Computed values

r²SCAN run on tetragonal intermetallic RhPt₂Zn₅ [I4/mmm] finished: permittivity at 633 nm (ε1) = -7.5, permittivity at 633 nm (ε2) = 15
r²SCAN run on orthorhombic yttrium iridium boride Y₃IrB₇ [Cmcm] finished: interband ε2 (0.5 eV) = 27, interband ε2 (0.75 eV) = 29, interband ε2 (1 eV) = 23, interband ε2 (1.25 eV) = 17, interband ε2 (1.5 eV) = 17, interband ε2 (2 eV) = 14
HSE06 + spin-orbit coupling run on ZrSiO4 [I41/amd], electrons finished: Seebeck coefficient at 900 K (doping 1e+18 per cm³) = -858 μV/K, Seebeck coefficient at 900 K (doping 1e+19 per cm³) = -660 μV/K, Seebeck coefficient at 900 K (doping 1e+20 per cm³) = -461 μV/K, Seebeck coefficient at 900 K (doping 1e+21 per cm³) = -262 μV/K
LDA (VWN) run on monoclinic tantalum platinum sulfide TaPtS₄ [P2/m] finished: density of states within about 0.2 eV of the Fermi level = 0.530 states/eV per atom